DFT results

Calculations on TiO2 (titania) (space group #152) with LDA yield a conventional cell volume of 173.5 Å³, a number of formula units Z of 3 and a volume per atom of 19.28 Å³.